Calculated properties

formula, symmetry, theory, remark, result
PtIr intermetallic, Pmmn, HSE06, -, volume of the conventional unit cell (Z = 2) 58.17 Å³; volume per atom 14.54 Å³
ordered Hg₂TiTe₁.₅S₀.₅, P3̄m1, r²SCAN, -, volume of the conventional unit cell (40 atoms) 1077 Å³; volume per atom 26.93 Å³
Hf2CN, R-3m, PET-OMAD-S (machine-learned potential), -, unit-cell volume (hexagonal axes) 283.9 Å³; number of formula units Z 6
strontium orthostannate, Cmce, r2SCANh+SOC, -, conventional cell volume (28 atoms) 412.7 Å³
Ca₆HfS₈ (calcium hafnium sulfide), Fm3̄m, r²SCAN, -, cell volume 1443 Å³; number of formula units Z 4
In₂GaAlSe₆ (indium gallium aluminum selenide), R3, PBE+D3, -, volume of the conventional unit cell (hexagonal axes) 712.1 Å³; number of formula units Z 3
MgNi2P2, Fmmm, PBEsol, -, unit cell volume (20 atoms) 260.5 Å³
wurtzite cadmium telluride, -, Stillinger-Weber (force field), -, volume of the conventional unit cell 135.9 Å³; number of formula units Z 2
Co₂GeLaSi, I4mm, HSE06, -, cell volume V 162.5 Å³; number of formula units Z 2
SrVO₃ (strontium vanadium oxide), P4/mbm, r2SCAN+U, -, unit cell volume 115.0 Å³; number of formula units Z 2; volume per atom 11.50 Å³
zirconium dioxide, P4₂/nmc, rigid-ion Morse (force field), doubtful, conventional cell volume (Z = 2) 66.04 Å³; volume per atom 11.01 Å³
Sr₂NbSnO₆ (strontium niobium tin oxide), P4/mmm, SevenNet-0 (machine-learned potential), -, unit-cell volume (10 atoms) 139.5 Å³; volume per atom 13.95 Å³